1. bromine(V) fluoride (BrF₅) (Cmc2₁): HSE06 with spin-orbit coupling share of the conduction edge's spins on one axis in HSE06 88 %, spin splitting at the conduction edge in HSE06 58 meV, band gap with spin-orbit coupling in HSE06 5.22 eV, spin splitting at the valence edge in HSE06 6 meV, Rashba coefficient of the conduction edge in HSE06 0.27 eV Å, overall share of the conduction edge's spins on one axis in HSE06 87 %